crystal; symmetry; system; functional; remark; result
C14H15N3O4S; P-1; -; r2SCAN+rVV10 shifted to the HSE06 gap; -; "onset of direct absorption at 1 per μm 2.93 eV; theoretical onset above band gap 0.14 eV; onset of direct absorption at 10 per μm 4.07 eV; direct absorption at 589 nm 0.00 per μm; efficiency of an ideal solar cell 0.5 μm thick by direct absorption 5.0 %"
monoclinic RbAgCo2Cl6; No. 15; -; r2SCAN+U+rVV10; -; "nearest neighbours (Co–Cl) 2.23 Å; nearest neighbours (Ag–Cl) 2.70 Å; nearest neighbours (Rb–Cl) 3.23 Å"
Cs2AsOF5; I4mm; -; DFT (r2SCAN); -; "density 4.075 g/cm³; mean distance to the nearest neighbour 2.079 Å; lattice constant a 6.246 Å; lattice constant c 9.436 Å; mean distance from the As site to its first shell of neighbours 1.657 Å"
rhombohedral Mg2InN; No. 166; -; DFT (r2SCAN); -; "mean Bader basin volume (Mg) 6.0 Å³; mean Bader basin volume (In) 34.8 Å³; mean Bader basin volume (N) 21.1 Å³"
Ba4Sr6PdPt; Pmmm; 1 + 1 superlattice; DFT (r2SCAN); -; mean distance from Pt to its 6 nearest neighbours 3.017 Å
tetragonal MnCuAu2; No. 123; -; DFT (r2SCAN); -; "log moment slope with log volume 0.24; hydrostatic bulk modulus 139 GPa"
rhombohedral Co2CrTe6; No. 146; -; DFT (r2SCAN); -; "log moment slope with log volume 3.32; hydrostatic bulk modulus 57.1 GPa"
orthorhombic TiPt4Al; No. 65; +1% biaxial strain in the (001) plane; LAK; -; density of states within about 0.2 eV of the Fermi level 0.397 states/eV per atom
orthorhombic Sr2Zn3Al; No. 69; -; DFT (r2SCAN); -; "colour CIELAB (L*) 85; colour CIELAB (a*) -3; colour CIELAB (b*) 26; colour CIELAB (C*) 26"
tetragonal LaMgRh2; No. 123; -; DFT (r2SCAN); -; "electrons per atom (filled shells, La 5d) 2.5; band centre from the Fermi level (filled shells, La 5d) -2.61 eV; electrons per atom (filled shells, La 4f) 0.3; band centre from the Fermi level (filled shells, La 4f) -1.74 eV; electrons per atom (filled shells, Rh 4d) 8.5; band centre from the Fermi level (filled shells, Rh 4d) -1.96 eV"
rhombohedral Dy2AuAl6Si4; No. 166; -; DFT (r2SCAN); 4f levels left out; theoretical band gap 0.00 eV
AlB2-type gadolinium disilicide(10-11); -; -; DFT (r2SCAN); -; adsorption energy of whole H2 in r2SCAN -0.15 eV
orthorhombic Mg2ZnSeS2; No. 36; -; DFT (r2SCAN); signs depend on the cell's orientation; "ions' part of the Pockels coefficient (r42) -0.06 pm/V; ions' part of the Pockels coefficient (r23) -0.24 pm/V; ions' part of the Pockels coefficient (r51) -0.18 pm/V; ions' part of the Pockels coefficient (r33) 0.54 pm/V; ions' part of the Pockels coefficient (r13) -0.31 pm/V"
La2VPt3Ge4; P-4m2; -; DFT (r2SCAN); -; sizes of spin moments (with spin-orbit coupling, V) 2.11 μB
trigonal NiAg2In3; No. 156; -; DFT (PBEsol); -; formation energy 0.12 eV/atom
CuAu-I ordered InGaAs2; No. 115; beryllium substitutional on gallium neighboring a tin substitutional on indium, an ordered alloy; hybrid DFT (HSE06); Be_Ga–Sn_In(0) can rearrange into a lower defect; binding energy (positive if they attract) (Be_Ga(-1) + Sn_In(+1) → Be_Ga–Sn_In(0)) 0.27 eV